| compound | space group | method | result |
|---|---|---|---|
| CaZn2O3 | Pmn2_1 | HSE06 | volume of the conventional unit cell 154.2 Å³; number of atoms in the cell 12 |
| Hf2ZrTiN4 | C2/m | PET-OMat-S (machine-learned potential) | cell volume V 181.7 Å³; number of formula units Z 2; volume per atom 11.36 Å³ |
| Cu2MnGeSe4 | I-42m | PET-OMat-S (machine-learned potential) | unit-cell volume (16 atoms) 364.9 Å³ |
| CdHgSSe | P3m1 | Stillinger-Weber (force field) | cell volume 105.5 Å³; number of atoms in the cell 4 |
| Y4As3P | Cmmm | r²SCAN | unit cell volume 388.2 Å³; number of formula units Z 2 |
| InW2N3 | P-6m2 | r²SCAN | cell volume V 71.58 Å³; number of atoms in the cell 6 |
| NiAl3 | R-3m | GGA-PBE | unit-cell volume (hexagonal axes) 174.9 Å³; number of formula units Z 3; volume per atom 14.57 Å³ |
| HfZr3Si4Se4 | I4mm | PET-OMAD-S+D3(BJ) (machine-learned potential) | unit cell volume 412.5 Å³; number of formula units Z 2; volume per atom 17.19 Å³ |
| Li3TaO4 | Pmn2_1 | GGA-PBEsol | cell volume V 178.1 Å³; number of formula units Z 2; volume per atom 11.13 Å³ |
| Sc3InO6 | R-3 | r²SCAN | unit-cell volume (hexagonal axes) 736.2 Å³; number of atoms in the cell 60 |
| ScInN2 | R-3m | LAK | conventional cell volume (hexagonal axes) 295.9 Å³; number of atoms in the cell 24 |
| Cs3In2PuBr9 | C2/m | r2SCAN+rVV10 | unit-cell volume (30 atoms) 1151 Å³ |
| RbLuO2 | I-42d | r²SCAN | cell volume (16 atoms) 333.9 Å³ |
| CaSO4 | Fmm2 | r²SCAN | unit cell volume 909.4 Å³; number of atoms in the cell 72 |
| TaBr5 | C2/m | rev-vdW-DF2 | unit-cell volume 744.5 Å³; number of formula units Z 4 |
| Cd5S4Se | R3m | vdW-DF-C09 | unit cell volume (hexagonal axes) 772.0 Å³; number of atoms in the cell 30 |
| Pb2SnS2Te | P-3m1 | GGA-PBEsol | unit-cell volume (6 atoms) 163.6 Å³ |
| LaZnGa | P6_3/mmc | r²SCAN | volume of the conventional unit cell 141.0 Å³; number of atoms in the cell 6 |
| ZnBe2N2 | R-3m | r²SCAN | cell volume (hexagonal axes, 15 atoms) 132.9 Å³ |
| VW | Cmmm | r²SCAN | cell volume 58.37 Å³; number of atoms in the cell 4 |
| Cs2Zn2B2AsP3O16 | P1 | LDA | unit cell volume (26 atoms) 360.8 Å³ |
| Al3NPSb | Cm | r²SCAN | unit cell volume 223.2 Å³; number of atoms in the cell 12 |
| HfZr5As8 | I-4 | r2SCAN+SOC | cell volume 542.4 Å³; number of formula units Z 2 |
| LaGa2H | P3m1 | r²SCAN | volume of the unit cell (Z = 1) 71.80 Å³; volume per atom 17.95 Å³ |
| Sc2ZrPd | P4/mmm | r2SCAN+SOC | cell volume (4 atoms) 82.97 Å³ |
| Pr2CuGa3 | P3m1 | GGA-PBEsol | unit cell volume (Z = 1) 127.9 Å³ |
| orthorhombic DyAlO3 | - | PBE0 | unit-cell volume (20 atoms) 202.4 Å³; volume per atom 10.12 Å³ |
| Sc3TiRh4SbTe3 | P-43m | r²SCAN | cell volume (12 atoms) 242.5 Å³ |
| NbCo5 | P-62m | PET-OMat-S (machine-learned potential) | unit cell volume (Z = 1) 70.45 Å³ |
| antifluorite Li2Te | - | PET-OMat-S (machine-learned potential) | volume of the conventional unit cell 276.1 Å³; number of formula units Z 4 |
| Hg5S4Se | I4/mmm | GGA-PBEsol | volume of the conventional unit cell 416.0 Å³; number of atoms in the cell 20; volume per atom 20.80 Å³ |
| YCuSnSe3 | P2_1/m | r2SCAN+rVV10 | unit-cell volume 290.5 Å³; number of formula units Z 2 |